{"formula": "CsYCdF6", "sg": "Imma", "xc": "r2SCAN meta-GGA", "formation energy per atom [eV per atom]": -3.42}
{"formula": "K3USb3Se8", "sg": "R-3m, rhombohedral", "xc": "r²SCAN+rVV10", "formation energy per atom [eV per atom]": -0.93}
{"formula": "TiNb5Ir2", "sg": "P-4m2, tetragonal", "xc": "r2SCAN meta-GGA", "formation energy per atom [eV per atom]": -0.53}
{"formula": "Ta2NbIr", "sg": "Fm-3m", "xc": "HSE06 hybrid DFT", "remark": "doubtful: it includes the strain energy of another functional's geometry", "formation energy per atom [eV per atom]": -0.52}
{"formula": "CuAg3Zn4", "sg": "P4/mmm, tetragonal", "xc": "r2SCAN meta-GGA", "formation energy per atom [eV per atom]": -0.05}
{"formula": "Hf3Te2", "sg": "I4/mmm, tetragonal", "xc": "r²SCAN+rVV10", "formation energy per atom [eV per atom]": -0.71}
{"formula": "BaPd2Si", "sg": "R-3m, rhombohedral", "xc": "r²SCAN+rVV10", "formation energy per atom [eV per atom]": -0.71}
{"formula": "K2S", "sg": "Fm-3m", "xc": "rVV10", "formation energy per atom [eV per atom]": -1.18, "measured": "formation enthalpy = -380.7 kJ/mol (298 K)"}
{"formula": "Zr2Nb4C3P3", "sg": "C2/c, monoclinic", "xc": "r2SCAN meta-GGA", "formation energy per atom [eV per atom]": -1.02}
{"formula": "CdZn4Se4Te", "sg": "R3m, rhombohedral", "xc": "HSE06 hybrid DFT", "formation energy per atom [eV per atom]": -0.75}
{"formula": "defect chalcopyrite HgGa2Te4", "xc": "r²SCAN+rVV10", "formation energy per atom [eV per atom]": -0.35}
{"formula": "KCr3S3", "sg": "P63/m, hexagonal", "xc": "r2SCAN meta-GGA", "formation energy per atom [eV per atom]": -0.98}